First-principles data

Formula	Space group	Method	Result
PtIrMoW	Pmmm	r2SCAN+SOC	volume of the unit cell 59.89 Å³; number of formula units Z 1
V3SbP6O24	P1	DFT-r2SCAN	cell volume (Z = 1) 434.9 Å³
C13H10ClFO3S2	P-1	r2SCAN+rVV10	cell volume V (60 atoms) 647.4 Å³
GaInSc2O6	P-3m1	DFT-PBE	conventional cell volume 125.3 Å³; number of formula units Z 1
InNi2La2	P4/mbm	DFT-r2SCAN	conventional cell volume (10 atoms) 225.5 Å³
IrPTe	P2_13	DFT (LDA)	unit cell volume 217.1 Å³; number of atoms in the cell 12; volume per atom 18.09 Å³
Ga5Pd2Mg5	C2/m	DFT-r2SCAN	cell volume V 432.5 Å³; number of atoms in the cell 24
In2SnPb	F222	DFT-PBEsol	unit-cell volume (Z = 4) 433.7 Å³; volume per atom 27.10 Å³
rutile magnesium fluoride	-	PBE0	cell volume V (6 atoms) 65.76 Å³
ZrHfSi2C4	P3m1	DFT-r2SCAN	cell volume V (8 atoms) 105.7 Å³
Zn2Sn2AsBi3	C2	SevenNet-l3i5 (machine-learned potential)	unit cell volume 534.2 Å³; number of atoms in the cell 16
LiZn2SnO4	I-42m	DFT-r2SCAN	cell volume 202.1 Å³; number of atoms in the cell 16
Au3RbSe2	P-3m1	DFT-PBE	conventional cell volume (Z = 1) 192.7 Å³
MoP	P-6m2	DFT-PBEsol	cell volume V (2 atoms) 28.33 Å³
K2Sb2HfS6	P-3	DFT-PBEsol	cell volume V 289.7 Å³; number of formula units Z 1
InAg3F6	P4_2/mcm	r2SCAN+rVV10	volume of the unit cell 279.2 Å³; number of atoms in the cell 20
BaLuF5	C2/c	DFT-PBE	unit-cell volume (28 atoms) 423.4 Å³; volume per atom 15.12 Å³
Sn2Ge3	R3m	DFT-r2SCAN	cell volume (hexagonal axes) 829.1 Å³; number of atoms in the cell 30; volume per atom 27.64 Å³
Co2Nb	I4_1/amd	PET-OMat-S (machine-learned potential)	cell volume V (Z = 8) 308.4 Å³
Re2ZrSi6	I4/mmm	DFT-r2SCAN	unit cell volume 251.3 Å³; number of atoms in the cell 18
AuPdSb	P213	DFT-r2SCAN	cell volume 249.9 Å³; number of atoms in the cell 12
Cs2BaSn2S4	C2/m	DFT-HSE06	unit cell volume 616.8 Å³; number of atoms in the cell 18
Ba2HfRuO6	Fm-3m	DFT-PBEsol	conventional cell volume (40 atoms) 532.9 Å³
La2Cu3AgGa4	P-4m2	DFT-r2SCAN	unit cell volume (10 atoms) 189.9 Å³; volume per atom 18.99 Å³